At the r²SCAN0 level, Tl3F5 (Pnma) shows a net magnetic moment of 0.00 μB per formula unit.
At the r²SCAN+U level, MnV2TeO7 (P-1) shows a total magnetic moment per formula unit of 7.00 Bohr magnetons.
According to MGGAC, FeHgLa₂O₆ (R3̄, #148) (remark: another spin order may be lower) has a total spin moment of 4.0 μB per formula unit.
At the r²SCAN+D4 level, rhombohedral LaN₃W shows a total spin moment per formula unit of 0.00 μB.